Formula & Symmetry & Method & Result \\
\hline
orthorhombic Zr$_4$Co$_3$Cu intermetallic & No. 25 & r²SCAN & Zr-4d N(E$_F$) per eV per Zr atom 0.91; Co-3d N(E$_F$) per eV per Co atom 0.44; Cu-3d N(E$_F$) per eV per Cu atom 0.084 \\
orthorhombic chromium phosphide & No. 62 & r²SCAN & Cr-3d N(E$_F$) per eV per Cr atom 0.34; P-3p N(E$_F$) per eV per P atom 0.049 \\
orthorhombic Sr$_3$Pt$_2$Bi$_3$ intermetallic & No. 63 & r²SCAN+rVV10 & Sr-4d N(E$_F$) per eV per Sr atom 0.21; Pt-5d N(E$_F$) per eV per Pt atom 0.30; Bi-6s N(E$_F$) per eV per Bi atom 0.030; Bi-6p N(E$_F$) per eV per Bi atom 0.38 \\
orthorhombic yttrium rhodium germanide (YRhGe) & No. 62 & r²SCAN & Y-4d N(E$_F$) per eV per Y atom 0.42; Rh-4d N(E$_F$) per eV per Rh atom 0.38; Ge-4s N(E$_F$) per eV per Ge atom 0.024; Ge-4p N(E$_F$) per eV per Ge atom 0.30 \\
orthorhombic TlBa$_2$Cu$_2$AmO$_7$ & No. 25 & r²SCAN+U & O-2p N(E$_F$) per eV per O atom 0.030 \\
tetragonal Sr$_2$Zn$_4$InAl$_3$ intermetallic & No. 115 & r²SCAN & Sr-4d N(E$_F$) per eV per Sr atom 0.50; Zn-3d N(E$_F$) per eV per Zn atom 0.013; In-5s N(E$_F$) per eV per In atom 0.053; In-5p N(E$_F$) per eV per In atom 0.36; Al-3p N(E$_F$) per eV per Al atom 0.51 \\
orthorhombic Mg$_5$TaPt$_6$ intermetallic & No. 65 & r²SCAN & Ta-5d N(E$_F$) per eV per Ta atom 0.91; Pt-5d N(E$_F$) per eV per Pt atom 0.21 \\
rhombohedral MgPd$_2$Zn$_2$Ga$_2$ intermetallic & No. 166 & r²SCAN & Pd-4d N(E$_F$) per eV per Pd atom 0.12; Zn-3d N(E$_F$) per eV per Zn atom 0.007; Ga-4s N(E$_F$) per eV per Ga atom 0.075; Ga-4p N(E$_F$) per eV per Ga atom 0.39 \\
SnYLa$_{2}$O & P4/mmm & r²SCAN & La-5d N(E$_F$) per eV per La atom 0.91; La-4f N(E$_F$) per eV per La atom 0.18; Y-4d N(E$_F$) per eV per Y atom 0.90; Sn-5s N(E$_F$) per eV per Sn atom 0.029; Sn-5p N(E$_F$) per eV per Sn atom 0.35; O-2p N(E$_F$) per eV per O atom 0.052 \\
orthorhombic Sr$_2$Ag$_5$Al$_3$ intermetallic & No. 72 & r²SCAN & Sr-4d N(E$_F$) per eV per Sr atom 0.47; Ag-4d N(E$_F$) per eV per Ag atom 0.048; Al-3p N(E$_F$) per eV per Al atom 0.59 \\
BaPdAl4 & Pmma & r²SCAN & Ba-5d N(E$_F$) per eV per Ba atom 0.32; Pd-4d N(E$_F$) per eV per Pd atom 0.11; Al-3p N(E$_F$) per eV per Al atom 0.21 \\
trigonal hafnium titanium selenide (HfTi$_2$Se$_6$) & No. 162 & r²SCAN+rVV10 & Hf-5d N(E$_F$) per eV per Hf atom 0.066; Ti-3d N(E$_F$) per eV per Ti atom 0.14; Se-4p N(E$_F$) per eV per Se atom 0.018 \\
Sr3YIr8 & R3m & r²SCAN & Sr-4d N(E$_F$) per eV per Sr atom 0.11; Y-4d N(E$_F$) per eV per Y atom 0.17; Ir-5d N(E$_F$) per eV per Ir atom 0.96 \\
Y3PbC & Pm-3m & r²SCAN & Y-4d N(E$_F$) per eV per Y atom 0.68; Pb-6s N(E$_F$) per eV per Pb atom 0.013; Pb-6p N(E$_F$) per eV per Pb atom 0.037; C-2p N(E$_F$) per eV per C atom 0.060 \\
La2Sn3 & P4/mbm & r²SCAN & La-5d N(E$_F$) per eV per La atom 0.52; La-4f N(E$_F$) per eV per La atom 0.11; Sn-5s N(E$_F$) per eV per Sn atom 0.050; Sn-5p N(E$_F$) per eV per Sn atom 0.26 \\
monoclinic CaZn$_{11}$Ga intermetallic & No. 12 & r²SCAN & Ca-3d N(E$_F$) per eV per Ca atom 0.41; Zn-3d N(E$_F$) per eV per Zn atom 0.006; Ga-4s N(E$_F$) per eV per Ga atom 0.034; Ga-4p N(E$_F$) per eV per Ga atom 0.24 \\
tetragonal NiRuRhPt intermetallic & No. 119 & r²SCAN & Ni-3d N(E$_F$) per eV per Ni atom 1.07; Ru-4d N(E$_F$) per eV per Ru atom 1.17; Rh-4d N(E$_F$) per eV per Rh atom 0.84; Pt-5d N(E$_F$) per eV per Pt atom 0.53 \\
Cu2Ag5Zn4 & C2/m & r²SCAN & Cu-3d N(E$_F$) per eV per Cu atom 0.074; Ag-4d N(E$_F$) per eV per Ag atom 0.037; Zn-3d N(E$_F$) per eV per Zn atom 0.006 \\
orthorhombic Ac$_3$SiSe$_2$ & No. 71 & r²SCAN+rVV10 & Ac-6d N(E$_F$) per eV per Ac atom 0.46; Ac-5f N(E$_F$) per eV per Ac atom 0.067; Si-3p N(E$_F$) per eV per Si atom 0.14; Se-4p N(E$_F$) per eV per Se atom 0.041 \\
monoclinic Co$_2$GeTa$_4$Se$_{12}$ & No. 12 & r²SCAN+rVV10 & Co-3d N(E$_F$) per eV per Co atom 0.12; Ge-4s N(E$_F$) per eV per Ge atom 0.21; Ge-4p N(E$_F$) per eV per Ge atom 0.094; Ta-5d N(E$_F$) per eV per Ta atom 0.22; Se-4p N(E$_F$) per eV per Se atom 0.075 \\
V2W3Cr2 & R-3m & r²SCAN & V-3d N(E$_F$) per eV per V atom 0.43; W-5d N(E$_F$) per eV per W atom 0.23; Cr-3d N(E$_F$) per eV per Cr atom 0.35 \\
tetragonal La$_4$ScAg intermetallic & No. 123 & r²SCAN & La-5d N(E$_F$) per eV per La atom 0.89; La-4f N(E$_F$) per eV per La atom 0.094; Sc-3d N(E$_F$) per eV per Sc atom 0.91; Ag-4d N(E$_F$) per eV per Ag atom 0.049 \\
orthorhombic YZr$_2$Zn intermetallic & No. 71 & r²SCAN & Y-4d N(E$_F$) per eV per Y atom 0.75; Zr-4d N(E$_F$) per eV per Zr atom 0.80; Zn-3d N(E$_F$) per eV per Zn atom 0.011 \\
orthorhombic Hf$_6$FePt$_2$ intermetallic & No. 38 & r²SCAN & Hf-5d N(E$_F$) per eV per Hf atom 0.91; Fe-3d N(E$_F$) per eV per Fe atom 0.49; Pt-5d N(E$_F$) per eV per Pt atom 0.20 \\